{"compound": "ordered In0.75Ga0.25Se0.5S0.5", "space_group": "R3m, #160", "system": "at a pressure of 4.5 GPa", "method": "r²SCAN+D3(BJ)", "lowest optical phonon at the zone centre (negative if imaginary) [cm⁻¹]": 33.84}
{"compound": "Hf2RuCu", "space_group": "Fm-3m", "system": "-0.8% uniaxial strain along [110]", "method": "PET-OMAD-S (machine-learned potential)", "lowest optical phonon at the zone centre (negative if imaginary) [cm⁻¹]": 95.76}
{"compound": "magnesium lead tin telluride MgPb2SnTe4", "space_group": "C2/m, #12", "system": "at a pressure of 3 GPa", "method": "GGA-PBEsol", "lowest optical phonon at the zone centre (negative if imaginary) [cm⁻¹]": 48.03}
{"compound": "ordered InP0.4As0.6", "space_group": "Imm2, #44", "method": "PET-OMat-S+D3(BJ) (machine-learned potential)", "lowest optical phonon at the zone centre (negative if imaginary) [cm⁻¹]": 44.95, "mean lattice thermal conductivity at 300 K [W/(m K)]": 24.87, "mean lattice thermal conductivity at 300 K with a single isotope of each element [W/(m K)]": 24.92}
{"compound": "WGeSi", "space_group": "P4/mmm, #123", "method": "PET-OMat-S (machine-learned potential)", "lowest optical phonon at the zone centre (negative if imaginary) [cm⁻¹]": 118.9}
{"compound": "Nb2O5", "space_group": "C2/m", "system": "+3% uniaxial strain along [001]", "method": "r²SCAN+D3(BJ)", "lowest optical phonon at the zone centre (negative if imaginary) [cm⁻¹]": 76.63, "mean electronic relative permittivity": 4.029, "long-wavelength refractive index (mean over directions)": 2.007, "measured": "unstrained Nb2O5 (B, C2/c): refractive index = 2.64 (at 632.8 nm)"}
{"compound": "K6O2Te", "space_group": "P-31m, #162", "method": "SevenNet-l3i5 (machine-learned potential)", "lowest optical phonon at the zone centre (negative if imaginary) [cm⁻¹]": 53.77}
{"compound": "Pb2SnSeTe2", "space_group": "P3m1, #156", "method": "PET-MAD-S 1.6 (machine-learned potential)", "lowest optical phonon at the zone centre (negative if imaginary) [cm⁻¹]": 23.40}
{"compound": "aluminum niobium oxide AlNbO4", "space_group": "F-43m, #216", "method": "HSE06", "lowest optical phonon at the zone centre (negative if imaginary) [cm⁻¹]": 56.01}
{"compound": "BaHfAs2", "space_group": "P63/mmc", "method": "r²SCAN", "lowest optical phonon at the zone centre (negative if imaginary) [cm⁻¹]": 47.34}
{"compound": "L21 TiCu2Al", "system": "(001)-plane biaxial strain: -1.6%", "method": "LDA", "lowest optical phonon at the zone centre (negative if imaginary) [cm⁻¹]": 149.5}
{"compound": "hafnium zirconium sulfide Hf2ZrS6", "space_group": "Cm, #8", "system": "uniaxial strain ∥ [100]: -1%", "method": "GGA-PBEsol", "lowest optical phonon at the zone centre (negative if imaginary) [cm⁻¹]": 55.86}